DFT results

Calculations on FrAuS [Cmcm] with r2SCAN+rVV10 yield a nearest neighbours (Au–S) of 2.32 Å and a nearest neighbours (Fr–S) of 3.58 Å.
Calculations on NiAl₃ [C2/m] (+1% uniaxial strain along [100]) with r2SCAN meta-GGA (remark: without LO-TO splitting) yield a highest zone-center phonon frequency of 409 cm⁻¹.
With r2SCAN meta-GGA, we obtain for NiPt₃ [P6₃/mmc] a formation energy of 0.0 eV per atom.
With HSE06+D3, we obtain for kesterite Cu₂ZnSiTe₄ a volume of 26 Å³ per atom.